Formula; Symmetry; Case; Functional; Remark; Result
La8CoRh2Ir; P2/m; -; DFT-r2SCAN; -; "ω_p 2.54 eV; √⟨v_F²⟩ 3.13 ×10⁵ m/s; interconnect figure of merit ρλ 25.5 ×10⁻¹⁶ Ω m²; lowest plasma frequency ω_p 2.46 eV; max. plasma freq. 2.65 eV; resistivity scaling figure of merit ρλ for the best axis 23.9 ×10⁻¹⁶ Ω m²"
Cu (111)/Ga2AsP (100) [zincblende (110)] junction, coincidence cell 3; -; -; r2SCAN+rVV10; this method failed a lab check: work of separation; work per unit area to separate the interface into two free surfaces 1.78 J/m²
monoclinic Ba2Nb2O7; C2/m; -; DFT-r2SCAN; -; energy spacing of the two uppermost valence bands 0.05 eV
orthorhombic Ni4Pd2Pt; Cmmm; -; DFT-r2SCAN; -; "ω_p 5.91 eV; √⟨v_F²⟩ 4.55 ×10⁵ m/s; interconnect figure of merit ρλ 7.94 ×10⁻¹⁶ Ω m²; lowest plasma frequency ω_p 4.78 eV; max. plasma freq. 6.44 eV; resistivity scaling figure of merit ρλ for the best axis 6.42 ×10⁻¹⁶ Ω m²"
orthorhombic Cu3CrTe2S2; Cmm2; -; DFT-r2SCAN; -; "3d-projected local density of states at the Fermi level per eV per copper atom 0.14; 3d-projected local density of states at the Fermi level per eV per chromium atom 0.71; 5s-projected local density of states at the Fermi level per eV per tellurium atom 0.004; 5p-projected local density of states at the Fermi level per eV per tellurium atom 0.31; 3p-projected local density of states at the Fermi level per eV per sulfur atom 0.15"
Sc2Mg2Cu2AgZn; P-4m2; -; DFT-r2SCAN; -; "imaginary part of the interband dielectric function at 3 eV 11; imaginary part of the interband dielectric function at 5 eV 9.3"
zinc-blende GaSb; F-43m; Ga on Sb's site; r2SCAN+rVV10 with HSE06 band edges; further charges may be stable; "number of unpaired electrons in the 0 charge state 0.00; number of unpaired electrons in the -1 charge state 1; number of unpaired electrons in the -2 charge state 0.00"
monoclinic AlIn3PAsSb2; Cm; -; DFT-HSE06; -; average volume per atom 29 Å³ per atom